Calculated properties

BaIn2O4 [P21/c] / HSEsol / unit-cell volume (56 atoms): 802.5 Å³